Simulation summary

When Li2RhO3 in Fddd is calculated with r2SCAN meta-GGA, the unit cell volume (Z = 16) is 848.6 Å³ and the volume per atom is 8.840 Å³.
We ran SOGGA11 on tantalum arsenide in I41md and found that its volume of the conventional unit cell (Z = 4) is 143.7 Å³.
When Cr1 Fe3 Ni6 in P21/m is calculated with r2SCAN meta-GGA, the unit cell volume is 223.4 Å³ and the number of atoms in the cell is 20.
We ran r2SCAN0 on Ir1 P1 Te1 in P213 and found that its unit cell volume is 217.7 Å³, its number of formula units Z is 4 and its volume per atom is 18.14 Å³.
We ran DFT (PBEsol) on pyrite-type GeN2 and found that its unit cell volume (Z = 4) is 102.8 Å³.
When BaMg2CdGa in I4mm is calculated with AM05, the volume of the conventional unit cell (10 atoms) is 269.4 Å³.
We ran r2SCAN meta-GGA on Ac2 La1 N6 V2 in C2/m and found that its volume of the unit cell (Z = 2) is 323.6 Å³.
When C4 S4 U11 in C2/m is calculated with r2SCAN meta-GGA, the unit cell volume is 696.9 Å³, the number of atoms in the cell is 38 and the volume per atom is 18.34 Å³.
When MoZrN2 in P4/mmm is calculated with DFT (PBE), the cell volume V (Z = 1) is 44.69 Å³.
When N4 Nd1 Pm1 Pr2 in P2/m is calculated with r2SCAN meta-GGA, the unit-cell volume (Z = 1) is 138.4 Å³ and the volume per atom is 17.30 Å³.
When F1 O2 Sb1 in Pnma is calculated with r2SCAN+rVV10, the cell volume V (Z = 4) is 196.0 Å³.
When Ge2 Sc7 Te2 in Imm2 is calculated with r2SCAN meta-GGA, the unit cell volume is 493.5 Å³ and the number of formula units Z is 2.
When Al3 C1 Nb3 in Fd-3m is calculated with r2SCAN meta-GGA, the cell volume (Z = 16) is 1642 Å³ and the volume per atom is 14.66 Å³.
When Au1 F3 Li2 in I4/mmm is calculated with DFT (PBE), the unit cell volume (Z = 2) is 165.4 Å³.
When Au3 S2 Te2 V1 in Cmm2 is calculated with mBEEF, the unit cell volume is 427.3 Å³ and the number of atoms in the cell is 16.
When cubic zinc sulphide is calculated with DFT (PBE), the unit cell volume is 161.0 Å³, the number of atoms in the cell is 8 and the volume per atom is 20.13 Å³.